crystal, space group, functional, result
trigonal TlCr(SO4)2, P-3, r2SCAN + spin-orbit coupling, orbital magnetic moment of chromium with spins along c -0.028 μ_B; orbital magnetic moment of chromium with spins along the a axis -0.028 μ_B
rhombohedral Zr2CrCo3, R-3m, r2SCAN + spin-orbit coupling, orbital magnetic moment of chromium with spins along c -0.026 μ_B; orbital magnetic moment of cobalt with spins along c 0.081 μ_B; orbital magnetic moment of cobalt with spins along the a axis 0.074 μ_B
hexagonal Fe3GaGe2, P6/mmm, r2SCAN + spin-orbit coupling, orbital magnetic moment of iron with spins along c 0.050 μ_B
tetragonal La2Co2Ga, P4/mbm, r2SCAN + spin-orbit coupling, orbital magnetic moment of lanthanum with spins along c -0.002 μ_B; orbital magnetic moment of cobalt with spins along c 0.072 μ_B; orbital magnetic moment of cobalt with spins along the a axis 0.074 μ_B
trigonal Sr3MnHf2O9, P-3m1, r2SCAN + spin-orbit coupling, orbital magnetic moment of manganese with spins along the a axis -0.023 μ_B
Ti4CrAl3, P4/mmm, r2SCAN + spin-orbit coupling, orbital magnetic moment of chromium with spins along c -0.004 μ_B; orbital magnetic moment of chromium with spins along the a axis -0.004 μ_B
trigonal Fe4Rh2Pd3, P-3m1, r2SCAN + spin-orbit coupling, m_orb(Rh) for M ∥ [0.09 0.05 1] 0.059 μ_B; m_orb(Rh) for M ∥ [1 0.50 −0.02] 0.056 μ_B
orthorhombic Ni2PdPt, Cmmm, r2SCAN + spin-orbit coupling, orbital magnetic moment of palladium with spins along the a axis 0.035 μ_B; orbital moment μL of Ni for b-axis magnetisation 0.063 μ_B
trigonal FeNb2S4, P-3m1, r2SCAN + spin-orbit coupling, orbital magnetic moment of niobium with spins along c -0.002 μ_B; orbital magnetic moment of niobium with spins along the a axis 0.000 μ_B
tetragonal V2FePt9, P4/mmm, r2SCAN + spin-orbit coupling, orbital magnetic moment of vanadium with spins along c 0.066 μ_B; orbital magnetic moment of vanadium with spins along the a axis 0.047 μ_B
orthorhombic BaCu2CrS4, I222, r2SCAN + spin-orbit coupling, orbital moment μL of Cr for b-axis magnetisation -0.021 μ_B
tetragonal Zr2CoNi3Si4, P-4m2, r2SCAN + spin-orbit coupling, orbital magnetic moment of cobalt with spins along c 0.040 μ_B
rhombohedral BaMnF6, R-3m, r2SCAN + spin-orbit coupling, orbital magnetic moment of manganese with spins along the a axis -0.018 μ_B
orthorhombic MnCoB2, Amm2, r2SCAN + spin-orbit coupling, orbital magnetic moment of cobalt with spins along the a axis 0.024 μ_B; orbital magnetic moment of cobalt with spins along c 0.032 μ_B
CaZr2Ni9, R-3m, r2SCAN + spin-orbit coupling, orbital magnetic moment of zirconium with spins along c -0.004 μ_B; orbital magnetic moment of zirconium with spins along the a axis -0.003 μ_B
rhombohedral Ti3VSe6, R-3, r2SCAN + spin-orbit coupling, orbital magnetic moment of vanadium with spins along c -0.022 μ_B; orbital magnetic moment of vanadium with spins along the a axis -0.013 μ_B
TiFe3Ni12, P4/mmm, r2SCAN + spin-orbit coupling, orbital magnetic moment of titanium with spins along c -0.004 μ_B; orbital magnetic moment of titanium with spins along the a axis -0.005 μ_B
tetragonal Fe2Pd9Zn, P4/mmm, r2SCAN + spin-orbit coupling, orbital magnetic moment of iron with spins along c 0.050 μ_B
tetragonal CrNi2Pd9, P4/mmm, r2SCAN + spin-orbit coupling, orbital magnetic moment of nickel with spins along c 0.101 μ_B; orbital magnetic moment of nickel with spins along the a axis 0.095 μ_B
tetragonal InCrTaO6, P4_2nm, r2SCAN + spin-orbit coupling, orbital magnetic moment of tantalum with spins along c -0.003 μ_B; orbital magnetic moment of chromium with spins along the a axis -0.039 μ_B; orbital magnetic moment of tantalum with spins along the a axis -0.004 μ_B
cubic NbCoCuAl, F-43m, r2SCAN + spin-orbit coupling, μ_orb of Nb (spins ∥ [110]) 0.001 μ_B
CoRh3, Pm-3m, r2SCAN + spin-orbit coupling, orbital magnetic moment of cobalt with spins along the a axis 0.087 μ_B; orbital magnetic moment of rhodium with spins along the a axis 0.036 μ_B
monoclinic Pd2CrTe6, C2/m, r2SCAN + spin-orbit coupling, orbital moment μL of Cr for b-axis magnetisation -0.006 μ_B
orthorhombic Mn3Pt4Cu, Pmmm, r2SCAN + spin-orbit coupling, orbital magnetic moment of copper with spins along the a axis 0.003 μ_B; orbital magnetic moment of copper with spins along c 0.007 μ_B